Computed values

Compound; Space group; Theory; Remark; Result
Au1 Y3; Pnma, No. 62; r2SCAN; -; "E_hull 23 meV/atom; E_coh per atom 4.45 eV per atom; density of states at the Fermi level 0.95 per eV per atom; γ_band 8.96 mJ/(mol K²); calculated density 6.62 g cm⁻³; heat of formation with spin-orbit effects included -0.536 eV per atom"
Hf1 Ni6 Sb1; P4/mmm, No. 123; PBEsol+DMFT; -; electronic specific heat coefficient 9.624 mJ/(mol K²)
amorphous Sn56Zn38Zr6 oxide; -; r²SCAN+rVV10; a learned potential made the glass; "lattice vibrational entropy at room temperature 2.48 k_B per atom; zero-point energy (ZPE) 65.3 meV/atom"
L12 TiPd3; -; r2SCAN; -; "lattice vibrational entropy at 50 K 10.8 J/(mol K); lattice vibrational entropy at 100 K 43.6 J/(mol K); lattice vibrational entropy at 200 K 98.8 J/(mol K); lattice vibrational entropy at 298 K 135.6 J/(mol K); lattice vibrational entropy at 600 K 203.6 J/(mol K); lattice vibrational entropy at 1000 K 254.0 J/(mol K)"
Fe4PtNi; Cmmm; PBEsol+DMFT; -; electronic specific heat coefficient 101.82 mJ/(mol K²)
Mn1 O5 V2; Cmcm, No. 63; r²SCAN+U; -; "isochoric heat capacity CV at T = 50 K 13.6 J/(mol K); isochoric heat capacity CV at T = 100 K 52.8 J/(mol K); isochoric heat capacity CV at T = 200 K 116.8 J/(mol K); isochoric heat capacity CV at T = 298 K 150.4 J/(mol K); isochoric heat capacity CV at T = 600 K 184.0 J/(mol K); isochoric heat capacity CV at T = 1000 K 193.6 J/(mol K)"
Ge4 Hf1 Ni2 V1; P4mm, No. 99; PBEsol+DMFT; -; electronic specific heat coefficient 26.920 mJ/(mol K²)
amorphous Si52Al48 oxide; -; r²SCAN+rVV10; a learned potential made the glass; "lattice vibrational entropy at room temperature 1.67 k_B per atom; zero-point energy (ZPE) 98.4 meV/atom"
Au1 Ga2 Ni2; P4/mbm, No. 127; r2SCAN; -; "E_hull 69 meV/atom; E_coh per atom 3.93 eV per atom; density of states at the Fermi level 0.40 per eV per atom; γ_band 4.75 mJ/(mol K²); calculated density 11.29 g cm⁻³; heat of formation with spin-orbit effects included -0.258 eV per atom"
Ca1 Co1 Ga3; Pnma, No. 62; r2SCAN; -; "E_hull 75 meV/atom; E_coh per atom 3.43 eV per atom; density of states at the Fermi level 0.53 per eV per atom; γ_band 6.20 mJ/(mol K²); calculated density 5.82 g cm⁻³"
F5 Ga1 Mg1; C2221, No. 20; r2SCAN; -; "isochoric heat capacity CV at T = 50 K 16.8 J/(mol K); isochoric heat capacity CV at T = 100 K 56.0 J/(mol K); isochoric heat capacity CV at T = 200 K 114.1 J/(mol K); isochoric heat capacity CV at T = 298 K 140.7 J/(mol K); isochoric heat capacity CV at T = 600 K 164.5 J/(mol K); isochoric heat capacity CV at T = 1000 K 170.8 J/(mol K)"
B1 Mg1 Pd1 Rh2; P4/mmm, No. 123; r2SCAN; -; "E_hull 90 meV/atom; E_coh per atom 5.01 eV per atom; density of states at the Fermi level 0.63 per eV per atom; γ_band 7.45 mJ/(mol K²); calculated density 8.38 g cm⁻³"